formula  symmetry  case  method  phonon frequency at 50% of cumulative κ_lat (grain size 100 nm) [cm^-1]  phonon frequency at 90% of cumulative κ_lat (grain size 100 nm) [cm^-1]
BaB12H12  P31c  600 K  r²SCAN  43  76
K2Co3V2O8(OH)2  C2/m  300 K  r2SCAN+U  64  181
Mg3Ta2O8  Cmce  600 K  r²SCAN  66  246
YMoN3  P21/m  300 K  r²SCAN  100  207
Sr3CaMnO6  R-3c  300 K  r2SCAN+U  95  276
AgCuCr4Se8  F-43m  300 K  r²SCAN  48  131
CuScZrS4  Imma  600 K  r²SCAN  53  149
Ga2Te2S  Cc  300 K  r2SCAN+rVV10  42  77
clinopyroxene CaMgGe2O6  -  300 K  r²SCAN  100  311
BaMnTeO6  P312  600 K  r2SCAN+U  84  311
CuNbO3F  P-1  300 K  r²SCAN  92  319
CdIn2SnAs4  I-42m  300 K  r2SCAN+rVV10  46  113
CdGaSbS  R3m  at 300 K  r2SCAN+rVV10  53  103
Al5As3S3  Pmm2  at 300 K  r²SCAN  86  155
ordered BaSe0.5S0.5  R-3m  600 K  r2SCAN+rVV10  57  96
Ba3(AsO4)2  R-3m  300 K  r²SCAN  65  355
CaPt(BO3)2  R-3  600 K  r²SCAN  97  210
Cd2As3I  C2/c  300 K  r2SCAN+rVV10  33  131
ScVSbO6  C2/c  300 K  r2SCAN+U  94  262
CoSbS  P213  300 K  r²SCAN  87  137
HgZnTe2  Pmn21  at 300 K  r2SCAN+rVV10  51  83
SrCaVF6  P-31c  300 K  r2SCAN+U  52  150
ZnNiAl4O8  R3m  300 K  r2SCAN+U  138  443
La3WO6Cl3  P63/m  at 600 K  r²SCAN  61  377
CsLaCdTe3  Cmcm  at 300 K  r2SCAN+rVV10  32  98
spinel ZnFe2O4  Fd-3m  at 600 K  r2SCAN+U  89  238
anti-bixbyite Mg3N2  -  600 K  r²SCAN  118  279
K2PtS2  Immm  300 K  r²SCAN  74  143
RbLiHfS3  Cmcm  at 300 K  r²SCAN  60  188
Th3P4  I-43d  600 K  r²SCAN  61  118
LaCo3O6  C2/m  at 300 K  r2SCAN+U  221  359
PdVF6  P-1  300 K  r2SCAN+U  58  153